LDA predicts that Co₃SeSn₂S in R3m, rhombohedral (remark: another spin order may be lower) has a total spin moment of 0.62 μB/formula unit.
r²SCAN+rVV10 predicts that SeO₂ in Pm, monoclinic has a total spin moment of 0.00 μB/formula unit.
r²SCAN gives AlCuS₂ in P6₃mc, hexagonal a total spin moment of 0.00 μB/formula unit.
r²SCANh predicts that Al₂CuPN₄ in I-4, tetragonal has a total spin moment of 0.00 μB/formula unit.
r²SCAN+rVV10 predicts that WTe₂ in Pmn2₁, orthorhombic has a total spin moment of 0.00 μB/formula unit.
r²SCAN+rVV10 predicts that V2PtS2Se4 in P3m1 (remark: another spin order may be lower) has a total spin moment of 2.13 μB/formula unit.
r²SCAN+rVV10 predicts that NpNa₄Se₅ in I4/m, tetragonal has a total spin moment of 0.00 μB/formula unit.
revTPSS predicts that Rh₃₁W in Pm-3m, cubic has a total spin moment of 0.00 μB/formula unit.
r²SCAN predicts that EuB4O7 in Pmn21 has a total spin moment of 7.00 μB/formula unit.
r²SCAN predicts that BaSO₄ in F-43m, cubic has a total spin moment of 0.00 μB/formula unit.
MGGAC gives BaFe2Ga5 in C2/m (remark: another spin order may be lower) a total spin moment of 4.21 μB/formula unit.
GGA-PBE gives Mo5PtB2 in I4/mcm a total spin moment of 0.00 μB/formula unit.
r²SCAN gives Lu₂Te₃ in R-3m, rhombohedral a total spin moment of 0.00 μB/formula unit.
r²SCAN predicts that RbLaCu2Sb2 in P-3m1 has a total spin moment of 0.00 μB/formula unit.
r²SCAN predicts that Mo₂V₄O₁₃ in C2/m, monoclinic has a total spin moment of 5.99 μB/formula unit.
r²SCAN predicts that ZnCoMn₂ in Imm2, orthorhombic (remark: the magnetic order is undecided) has a total spin moment of 0.00 μB/formula unit.
r²SCAN gives Sc₂O₃ in Pna2₁, orthorhombic a total spin moment of 0.00 μB/formula unit.
r²SCAN predicts that IrPt₃S₈ in P2/m, monoclinic has a total spin moment of 0.00 μB/formula unit.
GGA-PBEsol predicts that wurtzite MnTe (remark: not the ground state) has a total spin moment of 4.92 μB/formula unit.
r²SCAN gives HfVO4 in C2/m a total spin moment of 1.00 μB/formula unit.
r²SCAN+D4 gives HgTe in Cmcm, orthorhombic a total spin moment of 0.00 μB/formula unit.
r²SCAN+rVV10 gives CdGeN₂ in I-42d, tetragonal a total spin moment of 0.00 μB/formula unit.
HSE06 gives Hf₂ON₂ in P-3c1, trigonal a total spin moment of 0.00 μB/formula unit.
GGA-PBEsol predicts that Sn₂Mn in I4/mcm, tetragonal (remark: other calculations of this phase find no net moment) has a total spin moment of 2.08 μB/formula unit.
GGA-PBEsol predicts that AlCoLa₂O₆ in P4/mmm, tetragonal (remark: doubtful; another spin order may be lower) has a total spin moment of 1.2 μB/formula unit.
r²SCAN gives Si₁₉C₄ in I-43m, cubic a total spin moment of 0.00 μB/formula unit.
rev-vdW-DF2 predicts that half-Heusler OsHfTe has a total spin moment of 0.00 μB/formula unit.
r²SCAN gives CoBaS₂O₈ in C2/m, monoclinic (remark: other calculations of this phase find no net moment) a total spin moment of 3.0 μB/formula unit.
r²SCAN predicts that Np₂RbF₇ in Cmmm, orthorhombic has a total spin moment of 0.00 μB/formula unit.
r²SCAN+rVV10 predicts that vacancy-ordered double perovskite ZrCs₂Br₆ in Fm-3m, cubic has a total spin moment of 0.00 μB/formula unit.
r²SCAN+rVV10 predicts that Nb₃YKCl₁₃ in P3, trigonal has a total spin moment of 0.00 μB/formula unit.
r²SCAN gives PtSr₂Si₃ in P6/mmm, hexagonal a total spin moment of 0.00 μB/formula unit.